Simulation summary

We ran r2SCAN+rVV10 on K2RuBr6 [C2/m] and found that its magnetic moment is 0.00 μB/formula unit.
We ran r²SCAN on intermetallic BaCaAu$_2$ [Pmmn] and found that its magnetic moment is 0.00 μB/formula unit.
When the silver plutonium bromide AgPuBr$_6$ [C2/m] is calculated with r2SCAN+rVV10, the magnetic moment is 0.00 μB/formula unit.
We ran GGA-PBE on double perovskite FeCrLa$_2$O$_6$ [R$\bar{3}$] (remark: not the ground state) and found that its magnetic moment is 7.59 μB/formula unit.
We ran r²SCAN on the lanthanum ruthenium nitride La$_3$Ru$_2$N$_6$ [I4/mmm] and found that its magnetic moment is 0.00 μB/formula unit.
When intermetallic MnIr$_3$ [Pm$\bar{3}$m] is calculated with PBEsol+SOC (remark: other calculations of this phase find no net moment), the magnetic moment is 2.01 μB/formula unit.
We ran r2SCAN+U on the sodium thallium nickel oxide Na$_3$Tl$_2$NiO$_6$ [C2/m] and found that its magnetic moment is 0.00 μB/formula unit.
When chalcopyrite silver gallium sulfide [I$\bar{4}$2d] is calculated with r2SCAN+rVV10, the magnetic moment is 0.00 μB/formula unit.
We ran r²SCAN on antifluorite copper(I) telluride and found that its magnetic moment is 0.00 μB/formula unit.
When rubidium triiodide [Pnma] is calculated with r2SCAN+rVV10, the magnetic moment is 0.00 μB/formula unit.
When intermetallic Ba$_2$Tl [I4/mmm] is calculated with optB86b-vdW, the magnetic moment is 0.00 μB/formula unit.
When intermetallic CuAgBi [P6$_3$/mmc] is calculated with r2SCAN+rVV10, the magnetic moment is 0.00 μB/formula unit.
When the lithium zinc iron fluoride LiZnFeF$_6$ [P$\bar{3}$1c] is calculated with PBE+U, the magnetic moment is 0.00 μB/formula unit.
We ran r²SCAN on the strontium chromium tin arsenide SrCrSnAs$_2$ [C2/m] (remark: the magnetic order is undecided) and found that its magnetic moment is 0.94 μB/formula unit.
When the magnesium manganese arsenide MgMn$_2$As$_2$ [P$\bar{3}$m1] is calculated with r2SCAN+rVV10, the magnetic moment is 0.00 μB/formula unit.
When Ag2CuO4 [P21/c] is calculated with r2SCANh, the magnetic moment is 0.89 μB/formula unit.
When the magnesium copper cobalt oxide MgCu$_2$CoO$_4$ [Pm] is calculated with GGA-PBEsol, the magnetic moment is 0.00 μB/formula unit.
We ran r²SCAN on the copper aluminum chromium sulfide CuAlCr$_4$S$_8$ [F$\bar{4}$3m] (remark: other calculations of this phase find no net moment) and found that its magnetic moment is 12.00 μB/formula unit.
We ran PBEsol+SOC on DyHO$_2$ [P2$_1$/m] (remark: other calculations of this phase find no net moment) and found that its magnetic moment is 4.91 μB/formula unit.
We ran r²SCAN on Pb2NiV2O8 [P21/m] and found that its magnetic moment is 0.00 μB/formula unit.
We ran GGA-PBEsol on CoNbTa$_2$P$_2$S$_2$ [R3m] and found that its magnetic moment is 0.00 μB/formula unit.
We ran r²SCAN on intermetallic MoRh$_2$Zn [P4/mmm] and found that its magnetic moment is 0.00 μB/formula unit.
When the cesium vanadium oxide Cs$_2$V$_5$O$_{13}$ [I4mm] is calculated with PBE+U (remark: other calculations of this phase find no net moment), the magnetic moment is 1.0 μB/formula unit.
We ran AM05 on NiMn2Zn [P4/mmm] (remark: another spin order may be lower) and found that its magnetic moment is 7.13 μB/formula unit.